{"compound": "double perovskite Ba2InSbO6", "method": "LDA", "cell volume [Å³]": 551.8, "number of formula units Z": 4, "volume per atom [Å³]": 13.79}
{"compound": "MgZrRuSn", "space_group": "F-43m", "method": "r²SCAN", "cell volume [Å³]": 284.8, "number of formula units Z": 4}
{"compound": "AlAs", "method": "PBEsol", "cell volume [Å³]": 183.4, "number of formula units Z": 4}
{"compound": "cubic LiMgAuSn", "space_group": "F-43m", "method": "r²SCAN", "cell volume (Z = 4) [Å³]": 298.9}
{"compound": "TaPd9Sn2", "space_group": "P4/mmm", "method": "r²SCAN", "cell volume (Z = 1) [Å³]": 189.8}
{"compound": "Fr2CdBr2Cl2", "space_group": "I4/mmm", "method": "r2SCAN+rVV10", "cell volume [Å³]": 504.0, "number of formula units Z": 2}
{"compound": "2H-SiC", "space_group": "P63mc", "method": "revTPSS", "cell volume [Å³]": 41.37, "number of formula units Z": 2, "volume per atom [Å³]": 10.34}
{"compound": "cubic BiCuF6", "space_group": "Fm-3m", "method": "r2SCAN+U", "cell volume (32 atoms) [Å³]": 555.5}
{"compound": "orthorhombic La3CuZn2", "space_group": "Cmmm", "method": "r²SCAN", "cell volume (Z = 2) [Å³]": 307.7, "volume per atom [Å³]": 25.64}
{"compound": "monoclinic CuAg3Cd2Ge2S4Se4", "space_group": "C2", "method": "PBEsol", "cell volume (32 atoms) [Å³]": 740.7}
{"compound": "orthorhombic CsAuSe", "space_group": "Cmcm", "method": "rev-vdW-DF2", "cell volume (Z = 4) [Å³]": 429.0, "volume per atom [Å³]": 35.75}
{"compound": "orthorhombic La3Pd4Si4", "space_group": "Immm", "method": "r²SCAN", "cell volume [Å³]": 451.4, "number of atoms in the cell": 22, "volume per atom [Å³]": 20.52}
{"compound": "orthorhombic LaPrCr2O6", "space_group": "Pmc21", "method": "r2SCAN+rVV10", "cell volume (20 atoms) [Å³]": 231.6}
{"compound": "InAl2N3", "space_group": "Cm", "method": "SevenNet-l3i5 (machine-learned potential)", "cell volume [Å³]": 295.4, "number of atoms in the cell": 24}
{"compound": "tetragonal Na2Bi2ZrTi3O12", "space_group": "P4", "method": "r²SCAN", "cell volume [Å³]": 238.0, "number of formula units Z": 1, "volume per atom [Å³]": 11.90}
{"compound": "kesterite-type Cu2ZnGeS4", "method": "r2SCAN-L", "cell volume [Å³]": 299.2, "number of formula units Z": 2}
{"compound": "hexagonal Sc6FeSb2", "space_group": "P-62m", "method": "PBEsol", "cell volume [Å³]": 190.1, "number of formula units Z": 1}
{"compound": "tetragonal TaNiRuZn", "space_group": "I-4m2", "method": "r²SCAN", "cell volume (Z = 2) [Å³]": 109.9}
{"compound": "Nd3Mg", "space_group": "Pm-3m", "method": "PBE", "cell volume (4 atoms) [Å³]": 128.4, "volume per atom [Å³]": 32.11}
{"compound": "Li2Cu2O3", "space_group": "C2/c", "method": "r²SCAN", "cell volume (Z = 4) [Å³]": 276.4}
{"compound": "WMo5N3", "space_group": "P3m1", "method": "r²SCAN", "cell volume [Å³]": 107.7, "number of formula units Z": 1}
{"compound": "CdI2-type VI2", "space_group": "P-3m1", "method": "rVV10", "cell volume [Å³]": 96.87, "number of atoms in the cell": 3}
{"compound": "cubic Rb2KFeF6", "method": "MACE-MPA-0+D3(BJ) (machine-learned potential)", "cell volume [Å³]": 716.6, "number of atoms in the cell": 40}
{"compound": "monoclinic CaV2O6", "space_group": "C2/m", "method": "PET-OMAD-S (machine-learned potential)", "cell volume (Z = 2) [Å³]": 266.7}
{"compound": "tetragonal AgAuCu2In8", "space_group": "I4/mmm", "method": "MS-PBEl", "cell volume (Z = 2) [Å³]": 533.2, "volume per atom [Å³]": 22.22}
{"compound": "Mg2Cd", "space_group": "Fm-3m", "method": "LDA", "cell volume [Å³]": 291.8, "number of formula units Z": 4}
{"compound": "MnSn", "space_group": "Pnma", "method": "r²SCAN", "cell volume [Å³]": 159.5, "number of formula units Z": 4, "volume per atom [Å³]": 19.94}
{"compound": "NbRuO4", "space_group": "Cmmm", "method": "PBEsol", "cell volume (12 atoms) [Å³]": 132.4, "volume per atom [Å³]": 11.03}
{"compound": "trigonal ZrNbCN", "space_group": "P3m1", "method": "PBEsol", "cell volume (4 atoms) [Å³]": 45.62, "volume per atom [Å³]": 11.40}
{"compound": "orthorhombic KCuZrSeS2", "space_group": "Cmcm", "method": "r²SCAN", "cell volume [Å³]": 551.8, "number of formula units Z": 4}
{"compound": "triclinic NbI5", "space_group": "P-1", "method": "HSEsol", "cell volume (12 atoms) [Å³]": 463.3}
{"compound": "trigonal ErFeZn2", "space_group": "P-3m1", "method": "r²SCAN", "cell volume [Å³]": 1248, "number of atoms in the cell": 72, "volume per atom [Å³]": 17.33}